DFT results

[r2SCAN+SOC] rhombohedral PdCu2Sn4 intermetallic (R-3m): unit-cell volume (hexagonal axes) = 427.7 Å³, number of formula units Z = 3
[PET-MAD-S 1.6+D3(BJ) (machine-learned potential)] natrite (Na2CO3): unit cell volume = 263.0 Å³, number of atoms in the cell = 24
[DFT-LDA] ZrAu2 (I4/mmm): conventional cell volume = 106.8 Å³, number of formula units Z = 2
[r²SCAN] tetragonal Sr3Sc2O5Se (P4/mmm): unit-cell volume (Z = 1) = 182.5 Å³
[GGA-PBEsol] orthorhombic hafnium tantalum titanium silicide (Hf3Ta4TiSi4) (Amm2): unit cell volume = 395.9 Å³, number of atoms in the cell = 24, volume per atom = 16.50 Å³
[PET-MAD-S 1.6 (machine-learned potential)] hexagonal MgZr intermetallic (P-6m2): cell volume V = 44.92 Å³, number of formula units Z = 1
[LAK] cubic PdIn3 intermetallic (Pm-3m): unit cell volume = 91.66 Å³, number of atoms in the cell = 4
[r²SCAN] monoclinic copper oxide (Cu3O4) (P21/c): cell volume = 141.8 Å³, number of formula units Z = 2